Calculated properties

Task: estimate the optB88-vdW result for TiReSe4 in P21/m, monoclinic.
Answer: volume of the conventional unit cell 264.9 Å³, number of formula units Z 2 and volume per atom 22.07 Å³